With GGA-PBEsol, we obtain for Au5Zn4Si (P4/mmm) a unit cell volume (Z = 1) of 155.3 Å³. With r²SCAN, we obtain for RhY5Si3 (P6_3/mcm) a unit cell volume (Z = 2) of 422.5 Å³ and a volume per atom of 23.47 Å³. Calculations on ordered Y2Hf0.5Zr0.5Zn3 (C2/m) with GGA-PBEsol yield a unit cell volume of 485.5 Å³ and a number of atoms in the cell of 24. Calculations on Sn2NiCuPd (P3m1) with HISS yield a unit cell volume (5 atoms) of 85.37 Å³. Calculations on Al3CuNiRu (P4mm) with r²SCAN yield a unit cell volume of 76.23 Å³ and a number of atoms in the cell of 6. Calculations on Sn2AuNi3 (P6/mmm) with GGA-PBEsol yield a unit cell volume (6 atoms) of 98.19 Å³ and a volume per atom of 16.37 Å³. With HSE, we obtain for TlCdF3 (R-3c) a unit cell volume (hexagonal axes) of 522.9 Å³, a number of formula units Z of 6 and a volume per atom of 17.43 Å³. With PET-OMAD-S (machine-learned potential), we obtain for InAl2N3 (Immm) a unit cell volume of 117.9 Å³ and a number of atoms in the cell of 12. Calculations on Ti5Zr3Si4 (Pm) with r²SCAN yield a unit cell volume of 204.0 Å³ and a number of formula units Z of 1. Calculations on Eu3B8O16 (P-1) with r²SCAN yield a unit cell volume of 251.6 Å³ and a number of atoms in the cell of 27. With SCAN, we obtain for InAlAsBi (R3m) a unit cell volume (hexagonal axes, Z = 3) of 359.4 Å³. Calculations on YO3 (Cmcm) with MACE-MPA-0 (machine-learned potential) yield a unit cell volume (Z = 4) of 190.1 Å³.